r2SCAN run on monoclinic RbC₄O₂N₂H₃S (space group No. 12) finished: CV,m at 50 K = 48 J/(mol K), CV,m at 100 K = 82 J/(mol K), CV,m at 200 K = 121 J/(mol K), CV,m at 298 K = 153 J/(mol K), CV,m at 600 K = 228 J/(mol K), CV,m at 1000 K = 272 J/(mol K)